ScZrAl4 (space group F-43m) | DFT-PBEsol | dimensionless electron–phonon coupling λ$_{el}$-ph 0.112 | electron mean free path (EMFP) at 300 K 14.41 nm
SnBa$_{2}$SbAs (space group P2$_{1}$/m, #11), mobile holes (h⁺) | r2SCAN + spin-orbit coupling (remark: The undoped crystal's own electrons and holes change the coefficient by 10 μV/K or more up to 10¹⁹ per cm³ at 300 K, up to 10²⁰ at 600 K and up to 10²⁰ at 900 K, and the second set's often at heavier doping and lower temperature too. Those values, of which some even have their sign reversed, hang on the gap, and on giving electrons and holes the same relaxation time. r2SCAN usually makes a gap too narrow. HSE06 gives these bands a gap of 0.28 eV) | Seebeck coefficient at 600 K and a carrier concentration of 1e+18 cm⁻³ -100 μV K⁻¹ | Seebeck coefficient at 600 K and a carrier concentration of 1e+19 cm⁻³ -14 μV K⁻¹ | Seebeck coefficient at 600 K and a carrier concentration of 1e+20 cm⁻³ 154 μV K⁻¹ | Seebeck coefficient at 600 K and a carrier concentration of 1e+21 cm⁻³ 32 μV K⁻¹
PbFCl-type zirconium oxysulfide | DFT-r2SCAN | Pugh's ratio B/G 1.92 | longitudinal sound velocity 7.37 km s⁻¹ | transverse elastic wave velocity v$_{t}$ 4.08 km s⁻¹ | average sound velocity 4.55 km s⁻¹ | Debye temperature 565 K | κ$_{min}$ 1.5 W m⁻¹ K⁻¹
Ru$_{5}$Zr$_{2}$MgSi$_{2}$ (space group P4/mbm, #127) | DFT-r2SCAN | interband ε$_{2}$ at 0.5 eV 62 | interband ε$_{2}$ at 0.75 eV 24 | interband ε$_{2}$ at 1 eV 19 | interband ε$_{2}$ at 1.25 eV 16 | interband ε$_{2}$ at 1.5 eV 22 | interband ε$_{2}$ at 2 eV 22
CaMg2Sn3 (space group Cmmm) | DFT-r2SCAN | DOS at the Fermi level 0.37 per eV per atom
HfScGe$_{2}$ (space group Amm2, #38) | DFT-r2SCAN | Ge 4p electron count per atom (filled states) 3.0 | occupied Ge 4p band center relative to the Fermi level -3.45 eV
CuMg2InS4 (space group I-42m), Sn on In's site | r2SCAN with HSE06 band edges | number of unpaired electrons in the +1 charge state 0.00 | number of unpaired electrons in the 0 charge state 1 | number of unpaired electrons in the -1 charge state 0.00
AgPtAuF6 (space group P-31c) | DFT-r2SCAN | E$_{hull}$ 93 meV per atom | cohesive energy per atom 3.14 eV per atom | volumetric mass density 7.72 g/cm3 | formation energy per atom including spin-orbit coupling -1.221 eV per atom
BaCuSi2BS7 (space group P31), (01-12) surface | DFT-r2SCAN (remark: may be polar) | surface formation energy 0.46 J/m2
SnTl$_{2}$S$_{3}$ (space group C2/m, #12), r2SCAN+rVV10 optimized structure | TASK | computed E$_{g}$ 1.72 eV [measured: band gap 1.44 eV (monoclinic)]
SnHfEuRaO$_{6}$ (space group F-43m, #216) | DFT-r2SCAN | Eu 5d electron count per atom (filled states) 0.7 | occupied Eu 5d band center relative to the valence band maximum -5.42 eV | Eu 4f electron count per atom (filled states) 7.0 | occupied Eu 4f band center relative to the valence band maximum -0.10 eV | Hf 5d electron count per atom (filled states) 1.7 | occupied Hf 5d band center relative to the valence band maximum -6.24 eV
Al$_{2}$Be$_{2}$Si$_{2}$P$_{5}$N (space group P1, #1), -2.4% [100] uniaxial strain | SevenNet-l3i5 (machine-learned potential) | V/N 15.8 Å3/atom
a-In$_{19}$Ge$_{13}$Se$_{68}$ | r2SCAN+rVV10 (remark: a learned potential made the glass) | gravimetric density 4.862 g/cm3 | tensile modulus 24.796 GPa | mean number of nearest neighbours 3.050 | average distance between bonded atoms 2.555 Å | E$_{form}$ -0.342 eV per atom
hydrogen on an interstitial interface site of a ScSi(010) film on Si(001), 1.69×10¹⁴/cm² | DFT-HSE06 (remark: the Fermi level reaches a band edge; an idealized interface; the same calculation in r2SCAN failed its lab check) | Φ$_{Bn}$ -0.01 eV | φ$_{B}$,p 1.16 eV
Ti3VC3 (space group Cmcm) | HISS | mean density of states in a window of roughly ±0.4 eV centred on E$_{F}$ 0.303 states/eV per atom
WZn$_{2}$O$_{4}$ (space group C2/c, #15), Al on the Zn site (Al$_{\mathrm{Zn}}$) | r2SCAN with HSE06 band edges | 0–0 transition energy for hole capture starting from charge state 0 1.29 eV | E$_{rel}$ (h⁺ capture at q = 0) 0.61 eV | average phonon energy for hole capture in charge state 0 68 meV | classical barrier height E$_{b}$ for nonradiative h⁺ capture at q = 0 0.19 eV | emission peak energy for radiative hole capture in charge state 0 0.68 eV | emission linewidth at 300 K for hole capture by the 0 charge state 0.51 eV